Mg2Pd2Ga (Immm) was studied in optB88-vdW, where its conventional cell volume equals 180.8 Å³ and its number of atoms in the cell equals 10.
Within r2SCAN+rVV10, AcCe₂Rb₃S₆ (C2/m) is found to have a cell volume (Z = 2) of 733.7 Å³.
Within LDA, AlAuHf (F4̄3m) is found to have a cell volume V of 235.3 Å³, a number of atoms in the cell of 12 and a volume per atom of 19.61 Å³.
Within MS2, Ti₃Mg₅ (I4/mmm) is found to have a cell volume (16 atoms) of 311.8 Å³.